Simulation summary

Crystal  Symmetry  Method  Result
monoclinic Sr₂Sb₂O₂S₃  C2/m, no. 12  MACE-MPA-0 (machine-learned potential)  unit cell volume 406.1 Å³; number of formula units Z 2
rhombohedral ScGaO₃  R3c, no. 161  GGA-PBE  cell volume V (hexagonal axes, Z = 6) 328.3 Å³
ScAgZn6  P-6m2  r²SCAN  unit cell volume 125.1 Å³; number of atoms in the cell 8
rhombohedral Cd₂Zn₅S₇  R3m, no. 160  r²SCAN  unit cell volume (hexagonal axes) 889.2 Å³; number of atoms in the cell 42; volume per atom 21.17 Å³
tetragonal SiMoTa₂O₈  P4̄m2, no. 115  PET-OMat-S (machine-learned potential)  conventional cell volume (Z = 1) 127.5 Å³
rhombohedral RbTaB₆O₁₂  R3, no. 146  r2SCAN+rVV10  cell volume (hexagonal axes) 754.2 Å³; number of formula units Z 3; volume per atom 12.57 Å³
BaCa2MnAs3  Pnma  GGA-PBE  volume of the conventional unit cell (28 atoms) 781.5 Å³; volume per atom 27.91 Å³
Sr2Pt3AuSn4  P-4m2  GGA-PBEsol  cell volume (10 atoms) 231.0 Å³
rhombohedral TlTbTe₂  R3̄m, no. 166  r2SCAN+rVV10  unit-cell volume (hexagonal axes) 409.8 Å³; number of atoms in the cell 12
Cs4KH5  R-3m  LDA  volume of the unit cell (hexagonal axes) 809.4 Å³; number of formula units Z 3
tetragonal LiBeAs  P4/nmm, no. 129  r2SCAN+rVV10  unit cell volume (6 atoms) 85.80 Å³
tetragonal Cu₂HgSiS₄  I4̄2m, no. 121  r²SCAN  unit-cell volume 307.3 Å³; number of atoms in the cell 16
rhombohedral In₂Ta₃S₆  R32, no. 155  r2SCAN+rVV10  conventional cell volume (hexagonal axes, 33 atoms) 708.8 Å³
tetragonal LaGe₂NbO₈  I4̄m2, no. 119  LDA  cell volume V (Z = 2) 296.0 Å³
hexagonal NiB₂  P6₃/mmc, no. 194  OFR2  conventional cell volume (Z = 2) 47.84 Å³; volume per atom 7.974 Å³
trigonal Nb₃PoBr₇  P3m1, no. 156  r2SCAN+rVV10  unit cell volume 307.7 Å³; number of formula units Z 1
zinc-blende ZnS  F-43m  PET-OMat-S+D3(BJ) (machine-learned potential)  cell volume V 155.7 Å³; number of atoms in the cell 8
TaGe  Fdd2  r2SCAN+SOC  volume of the conventional unit cell (16 atoms) 284.6 Å³
orthorhombic Ce₂CuGe₆  Amm2, no. 38  r²SCAN  conventional cell volume 373.0 Å³; number of atoms in the cell 18; volume per atom 20.72 Å³
trigonal GaSc₃N₃As  P3m1, no. 156  r²SCAN  cell volume V 129.9 Å³; number of formula units Z 1; volume per atom 16.24 Å³
tetragonal Y₂Ni₃RuSi₄  P4̄m2, no. 115  r²SCAN  conventional cell volume (Z = 1) 150.3 Å³
tetragonal Ti₇Sn  I4/mmm, no. 139  MACE-MPA-0 (machine-learned potential)  unit-cell volume (16 atoms) 282.2 Å³
tetragonal Ta₄Ru₃Co  I4/mmm, no. 139  r²SCAN  volume of the unit cell 248.1 Å³; number of formula units Z 2
tetragonal V₄Ni₅Sb₅  I4̄, no. 82  r²SCAN  unit cell volume (Z = 2) 494.8 Å³
rock-salt zirconium carbide  -  GGA-PBEsol  cell volume (Z = 4) 101.4 Å³
PbHCl  P4/nmm  PET-OMAD-S (machine-learned potential)  cell volume (Z = 2) 111.4 Å³
hexagonal NbTe (niobium monotelluride)  P6₃/mmc, no. 194  r2SCAN+SOC  unit-cell volume (Z = 2) 87.33 Å³
tetragonal PaRuSbAs  P4/nmm, no. 129  r²SCAN  unit cell volume 165.5 Å³; number of atoms in the cell 8; volume per atom 20.69 Å³
trigonal In₅AlP₄Sb₂  P3m1, no. 156  HSE  unit cell volume (Z = 1) 331.9 Å³
orthorhombic Cu₅Ir  Cmmm, no. 65  PET-OMat-S (machine-learned potential)  volume of the unit cell (Z = 2) 148.3 Å³
tetragonal Si₃C₂Ge  I4̄m2, no. 119  LDA  unit-cell volume 160.1 Å³; number of formula units Z 2; volume per atom 13.34 Å³
tetragonal MgZnS₂  I4̄2d, no. 122  LDA+U  volume of the conventional unit cell (16 atoms) 325.0 Å³; volume per atom 20.31 Å³